Calculated properties

r2SCAN+rVV10 gives C4P2F12 (P2_1/c) a formation energy of -1.54 eV atom⁻¹.
GW (G0W0 from r2SCAN) predicts that PbN3Cl (P2_1/m) has a computed minimum direct energy gap of 4.437 eV and a median of the energy distribution of optical transitions of 7.165 eV.
r²SCAN predicts that TiTaAl6 (P4/mmm) has a volume of 15.7 A^3/atom.
r²SCAN predicts that TiNF (P4/nmm) has an energy above hull (E_hull) of 31 meV atom⁻¹, a cohesive energy of 5.95 eV atom⁻¹ and a density of 3.83 g cm⁻³.
r2SCAN+rVV10 predicts that ML MoS2 supported on Ag(110) has a work of separation without relaxation of 0.791 J m-2, a height of the monolayer above the substrate surface of 2.469 angstrom and a work function Φ of the contact of 4.139 eV.
r²SCAN predicts that Sc3Pd2CuIn3 (P-62m) has a density of electronic states at ε_F of 0.47 per eV per atom.
r2SCAN+rVV10 predicts that CuGeS3 (P2_1/m) has a highest lattice vibrational frequency of 450 1/cm, a phonon band center of 219 1/cm, a Debye temperature from the mean phonon frequency of 421 K, a width of the widest forbidden frequency range between phonon bands of 20 1/cm, a zero-point energy of 40.8 meV atom⁻¹ and a specific heat capacity at constant volume c_V (T = 298 K) of 0.479 kJ/(kg K).
r2SCAN+rVV10 gives a hexagonal BN(0001)/monoclinic Ta2O5(110) stack a work of separation of 0.392 J m-2, a shortest nearest-neighbour distance across the interface of 2.44 angstrom and an interface dipole Δ of -1.02 eV.